Q: What does PET-OMat-S (machine-learned potential) give for orthorhombic Hf4LiCu (Cmmm)?
A: The unit cell volume (12 atoms) is 231.1 Å³ and the volume per atom is 19.26 Å³.

Q: What does SevenNet-l3i5 (machine-learned potential) give for orthorhombic CrP (Cmcm)?
A: The unit cell volume (8 atoms) is 96.32 Å³.

Q: What does r2SCAN+rVV10 give for tetragonal Sr4CaS5 (I4/mmm)?
A: The unit cell volume is 528.0 Å³ and the number of formula units Z is 2.

Q: What does r2SCAN give for trigonal Rh2BeSi2 (P-3m1)?
A: The unit cell volume (Z = 1) is 65.50 Å³ and the volume per atom is 13.10 Å³.